First-principles data

With DFT (LDA), we obtain for gamma-InSe (space group R3m) a calculated HOMO-LUMO energy gap ΔEHL of 0.159 eV. Calculations on V_Cs[0] in cubic Cs2SnHgBr6 (cesium tin mercury bromide) (space group Fm-3m) (supercell size: 40 atoms) with MS1 yield a calculated HOMO-LUMO energy gap ΔEHL of 0.000 eV. Calculations on a neutral Cu interstitial in Ba3NiSb2O9 (space group P-3m1) (30-atom cell) with DFT-r2SCAN (remark: doubtful: the moment doesn't fit the electron count, so bands are partly filled on this k-mesh) yield a calculated HOMO-LUMO energy gap ΔEHL of 0.000 eV. Calculations on As_In[0] (site 2 of 4) in tetragonal In7AsSb6 (space group I-4m2) (supercell size: 28 atoms) with SG4 yield a calculated HOMO-LUMO energy gap ΔEHL of 0.000 eV. With rev-vdW-DF2, we obtain for Si_Se in stannite Cu2CdSnSe4 (space group I-42m) (1 in every 16 substituted) a calculated HOMO-LUMO energy gap ΔEHL of 0.000 eV. Calculations on Sr_i[0] in trigonal SrRuAlO6 (strontium ruthenium aluminum oxide) (space group P312) (supercell size: 27 atoms) with DFT-HSE06 yield a calculated HOMO-LUMO energy gap ΔEHL of 0.493 eV, a total magnetic moment per cell of 5 μ_B and a largest local magnetic moment (spin contribution) of 1.075 μ_B. With DFT-PBEsol, we obtain for V_S[0] (site 3 of 3) in hexagonal BeY3CrS7 (beryllium yttrium chromium sulfide) (space group P6_3) (supercell size: 24 atoms) (remark: not the ground state; doubtful: the moment doesn't fit the electron count, so bands are partly filled on this k-mesh) a calculated HOMO-LUMO energy gap ΔEHL of 0.000 eV. Calculations on a neutral Cl vacancy in a sheet of CaO4Cl2 (28-atom cell) with HISS yield a calculated HOMO-LUMO energy gap ΔEHL of 4.007 eV, a total magnetic moment per cell of 1 μ_B and a largest local magnetic moment (spin contribution) of 0.350 μ_B. Calculations on In_P[0] (site 4 of 6) in monoclinic ordered In0.875Ga0.125P0.75As0.25 (space group Pm) (supercell size: 32 atoms) with r2SCAN+D3(BJ) yield a calculated HOMO-LUMO energy gap ΔEHL of 0.000 eV. With mBEEF, we obtain for TaNbAsP (space group P1) a calculated HOMO-LUMO energy gap ΔEHL of 0.000 eV.